Simulation summary

r2SCAN predicts that Ag1 Ca3 F20 Hf3 [P6$_{3}$/m] has an average electron effective mass of 1.10 mₑ.
HSE06 with spin-orbit coupling where it matters, over all directions gives InAlN2 [Pna21] an average electron effective mass of 0.24 mₑ.
LDA gives tristrontium aluminate [I4/mmm] (ε$_{biax}$ = +2.4% in the (100) plane) an average electron effective mass of 0.51 mₑ.
r2SCAN+rVV10 gives Ba1 Eu1 F2 I2 [P4mm] an average electron effective mass of 0.53 mₑ.
r2SCAN predicts that Cu4 K2 S9 Y4 [C2/m] has an average electron effective mass of 0.73 mₑ.
r2SCAN+rVV10 predicts that C$_{18}$H$_{34}$MgN$_{4}$O$_{14}$ [P$\bar{1}$] has an average electron effective mass of 8.00 mₑ.
HSE06 gives C5 Si3 Ti2 [Imm2] an average electron effective mass of 0.47 mₑ.
r2SCAN+rVV10 predicts that Cs2CuPuI6 [C2/m] has an average electron effective mass of 18.00 mₑ.